With PBEsol, we obtain for hcp La (P6_3/mmc) (remark: doubtful) a ⟨vF⟩ of 3.356 10⁵ m/s.
With PET-OMat, quasi-harmonic to first order, on a structure that the potential relaxed and DFT didn't, we obtain for LiNi4O5 (I4/m) an average linear thermal expansion coefficient at room temperature (machine-learning potential) of 16.5 10⁻⁶/K, a linear thermal expansion coefficient along the a axis at room temperature from a machine-learning potential of 13.4 10⁻⁶/K, a coefficient of thermal expansion in the b direction at room temperature calculated with a machine learning interatomic potential of 13.4 10⁻⁶/K and an αc (300 K, MLIP) of 22.8 10⁻⁶/K.
Calculations on Sr2NF (I41/amd) with r2SCAN yield an atomic volume of 19 Å^3/atom.
With r2SCAN, we obtain for MgCu2-type YFe2 a crystallographic density Dx of 6.68 g/cm3, an energy above the convex hull of competing phases of 56 meV/atom, a cohesive energy (E_coh) of 4.44 eV/atom and a Fermi-level density of states of 1.14 per eV per atom.
Calculations on MnFeCl2F4 (P-42_1m) with r²SCAN+U yield a crystallographic density Dx of 3.52 g/cm3.
Experimentally, Cs2PtCl6 (Fm-3m) has a density of 4.197 g/cm³. Calculations on Cs2PtCl6 (Fm-3m) with PBE yield a crystallographic density Dx of 3.76 g/cm3, an energy above the convex hull of competing phases of -166 meV/atom and a cohesive energy (E_coh) of 3.04 eV/atom.
With VASP (PBEsol, Makov-Payne), we obtain for the Se dopant in Al24Ga24N48 an ε(+/−) depth of -0.668 eV, a U parameter of the defect centre of 1.42 eV and an energy for optical ionization of -0.0778 eV.
Calculations on RbIr2P2 (I4/mmm) (element: Ir) with r²SCAN, harmonic yield a min. optical phonon freq. at Γ (DFT-r2SCAN, neg. if imag.) of 69 cm⁻¹, a highest q = 0 phonon frequency from the analytic part of the r2SCAN dynamical matrix of 427 cm⁻¹, a lowest r2SCAN phonon frequency at zone-boundary points q = G/2 (negative if imaginary) of 28 cm⁻¹, a r²SCAN minimum phonon frequency (negative if imaginary, otherwise set to 0) of 0 cm⁻¹, an upper limit of the r2SCAN phonon spectrum of 427 cm⁻¹ and an average phonon frequency ⟨ω⟩ calculated with r2SCAN of 200 cm⁻¹.
With r2SCAN, we obtain for LiLuTl (P6_3/mmc) an atomic volume of 22 Å^3/atom.
Calculations on AlB3N4 (Pmm2) (pressurized to 4.5 GPa) with PBE+D3(BJ) yield a calculated bandgap of 2.1 eV.
Calculations on rocksalt PaAs with linear response in PBEsol yield a λep of 0.07.
Calculations on SiGe (C2/m) (under biaxial strain of -0.75% in the (100) plane) with PBE yield a harmonic mean of the directional hole effective masses of 0.135 m_0, a strain-induced change in total energy of 1.421 meV/atom and an average in-plane stress (tensile positive) of -1.346 GPa.